formula & symmetry & case & method & result \\
\hline
Ni3Mo & R-3m & - & r²SCAN & density 9.400 g/cm³; average nearest-neighbor distance 2.503 Å; unit-cell edge length a 2.587 Å; cell parameter along the c axis 24.87 Å; mean Ni-site bond distance (CN = 12) 2.558 Å \\
CuAuCrO5 & P-1 & - & r²SCAN+U & density 5.11 g/cm³; decomposition energy ΔE_d (compound minus competing phases) 84 meV per atom \\
HgMgTe2 & I-42d & - & r²SCAN+rVV10 & density 5.86 g/cm³; decomposition energy ΔE_d (compound minus competing phases) 15 meV per atom; cohesion energy 2.47 eV per atom \\
LaYTe4 & P4mm & no spin & r²SCAN+rVV10 & density 6.72 g/cm³; cohesion energy 4.59 eV per atom; DOS at E_F 0.167 per eV per atom \\